Computed values

Within HSE12s, Ti$_{2}$TaCu$_{3}$ (#47) (remark: doubtful: it relaxed to a cell whose proportions differ from the given one's by over 8%; without LO-TO splitting) is found to have a highest Γ-point phonon frequency of 241 cm⁻¹.

Within PET-OMat-S (machine-learned potential), PtPd$_{2}$ (#63) (on the lattice of PtNi2) (remark: without LO-TO splitting) is found to have a highest Γ-point phonon frequency of 326 cm⁻¹.

Within PET-OMAD-S (machine-learned potential), SnCuGe (F-43m) (remark: without LO-TO splitting) is found to have a highest Γ-point phonon frequency of 152 cm⁻¹.

Within HISS, VTiCN (#160) (at 2.5 GPa) (remark: without LO-TO splitting) is found to have a highest Γ-point phonon frequency of 767 cm⁻¹.